{"compound": "sinoite (disilicon dinitride oxide)", "system": "O vacancy adjacent to F replacing O", "method": "PBE0", "binding energy Eb (F_{O} (q = +1) + V_{O} (q = +2) ⇌ (F_{O}–V_{O}) (q = +3), positive if bound) [eV]": -0.90, "binding energy Eb (F_{O} (q = +1) + V_{O} (q = 0) ⇌ (F_{O}–V_{O}) (q = +1), positive if bound) [eV]": 0.02, "binding energy Eb (F_{O} (q = -1) + V_{O} (q = 0) ⇌ (F_{O}–V_{O}) (q = -1), positive if bound) [eV]": 0.11, "binding energy Eb (F_{O} (q = -1) + V_{O} (q = -1) ⇌ (F_{O}–V_{O}) (q = -2), positive if bound) [eV]": -0.15}
{"compound": "glassy (HfO2)0.428(Y2O3)0.2(La2O3)0.179(SiO2)0.193", "method": "r²SCAN+rVV10", "remark": "a learned potential made the glass", "mass density (ρ) [g/cc]": 6.453, "modulus of elasticity [GPa]": 105, "mean cationic coordination number ⟨CN⟩": 6.17, "mean bond distance [Å]": 2.236, "formation energy per atom (E_form) [eV atom⁻¹]": -3.69}
{"compound": "C1 Co1 Si1 Th1", "space_group": "#129", "method": "r2SCAN", "per-atom electron population of the occupied Th(6d) states": 2.4, "per-atom electron population of the occupied Th(5f) states": 0.6, "normalized first moment of the occupied Th 5f projected density of states about EF [eV]": -2.03, "per-atom electron population of the occupied Co(3d) states": 8.0, "normalized first moment of the occupied Co 3d projected density of states about EF [eV]": -1.98, "per-atom electron population of the occupied Si(3p) states": 2.7}
{"compound": "K3Ca2RuO6", "space_group": "C2/m", "method": "r2SCAN", "1D u_rms(K) at 298 K [Å]": 0.108, "1D u_rms(Ca) at 298 K [Å]": 0.077, "1D u_rms(Ru) at 298 K [Å]": 0.061, "1D u_rms(O) at 298 K [Å]": 0.081}